{"compound": "L21 AlFeCo2", "method": "PBEsol+DMFT", "largest lasting moment of a d shell in the paramagnet [μB]": 2.543, "largest instantaneous moment of a d shell [μB]": 2.761}
{"compound": "In2MnGeO6", "space_group": "R3, no. 146", "system": "Ga_Mn, 1 out of 4", "method": "PBEsol+DMFT", "largest lasting moment of a d shell in the paramagnet [μB]": 4.837, "largest instantaneous moment of a d shell [μB]": 4.854}